Formula & Space group & System & Theory & Remark & Thermoelectric power at 600 K and a carrier density of 1e+18 cm⁻³ [μV K⁻¹] & Thermoelectric power at 600 K and a carrier density of 1e+19 cm⁻³ [μV K⁻¹] & Thermoelectric power at 600 K and a carrier density of 1e+20 cm⁻³ [μV K⁻¹] & Thermoelectric power at 600 K and a carrier density of 1e+21 cm⁻³ [μV K⁻¹] \\
\hline
Ca$_2$BiVO$_6$ & Cmc2$_1$ & conduction-band electrons & r2SCAN + SOC & The electrons are so heavy that they may hop rather than move in bands, which the calculation assumes & -820 & -622 & -424 & -225 \\